Simulation summary

Formula & Symmetry & System & Theory & Remark & Result \\
\hline
shcherbinaite (V$_{2}$O$_{5}$) & - & vacancy on the O sublattice, Wyckoff position 4e at (0.25, 0.1, 0.49) & HSE06 & further charges may be stable & ε(+2/+1) − E$_{v}$ 1.88 eV; E$_{c}$ − ε(+2/+1) 1.38 eV \\
monoclinic ZrO$_{2}$ & No. 14 & complex of Zr-site Y and Zr-site Y & HSE06 & the host may rearrange around Y_Zr–Y_Zr(+2); shallow levels aren't counted & highest thermodynamically stable charge state 2 e \\
Mg6TiO8 & Fm-3m & interstitial Mg, in the growth that favours it most & r2SCAN with HSE06 band edges & further charges may be stable & formation energy for E$_{F}$ in the middle of the band gap -3.05 eV \\
a-Ta$_{0.74}$Si$_{0.18}$Ge$_{0.08}$O$_{2.37}$ & - & - & r2SCAN+rVV10 & a learned potential made the glass & isochoric specific heat capacity from harmonic phonons at 500 K 0.395 J/g·K; isochoric specific heat capacity from harmonic phonons at 600 K 0.412 J/g·K \\
HgZnTe2 & Pmn21 & holes & r2SCAN + spin-orbit coupling & The undoped crystal's own electrons and holes change the coefficient by 10 μV/K or more up to 10¹⁸ per cm³ at 600 K and up to 10¹⁹ at 900 K, and the second set's often at heavier doping and lower temperature too. Those values, of which some even have their sign reversed, hang on the gap, and on giving electrons and holes the same relaxation time. r2SCAN usually makes a gap too narrow. HSE06 gives these bands a gap of 0.69 eV & maximum PF/τ at room temperature with a Seebeck coefficient of at least 100 μV/K in magnitude 5.0 ×10¹⁰ W/(m K² s) \\
In$_{4}$Te$_{3}$Se & No. 31 & - & r2SCAN+rVV10 & - & centre of gravity of the occupied Te 5p states with respect to the top of the valence band -2.77 eV; Se 4p electron count per atom (filled states) 4.5; centre of gravity of the occupied Se 4p states with respect to the top of the valence band -3.17 eV \\
Ca2PdPt3Sb4 & P-4m2 & - & r²SCAN & - & λ at the reflectance dip 490 nm; reflectivity at the dip wavelength 34 % \\
Zn$_{2}$IrGe & No. 194 & - & LDA & - & density of states within about 0.2 eV of the Fermi energy 0.200 states/eV per atom \\
PaMgSr$_{2}$S$_{5}$ & No. 36 & - & HSE06 & - & calculated minimum direct energy gap 1.81 eV \\
a-SiNH (atomic ratio Si:N:H = 50:17:33, mass density 1.855 g cm⁻³) & - & - & r2SCAN+rVV10 & a learned potential made the glass & minimum thermal conductivity κ$_{min}$ at room temperature from the Cahill model 1.0 W/m·K; high-temperature amorphous limit of thermal conductivity (Cahill–Pohl) 1.2 W/m·K; longitudinal sound velocity 6.12 km s⁻¹; shear wave speed 3.62 km s⁻¹ \\
Ni4Rh & I4/mmm & - & r²SCAN & - & optical reflectivity R at 450 nm 71 %; optical reflectivity R at 550 nm 70 %; optical reflectivity R at 633 nm 73 %; optical reflectivity R at 650 nm 73 % \\
Rb2KCuO2 & Pnnm & - & r²SCAN & - & O 2p electron count per atom (filled states) 5.3; centre of gravity of the occupied O 2p states with respect to the top of the valence band -2.16 eV \\